HSE06 gives HfCr4Al3 (space group P4/mmm) (remark: doubtful: it relaxed to a cell whose proportions differ from the given one's by over 8%) a unit-cell volume of 125.5 Å³ and a number of atoms in the cell of 8.